DFT results

C6H8Cl2O4Pb2 (P21/c) / r²SCAN+rVV10 / elastic constant C46: -0.8 GPa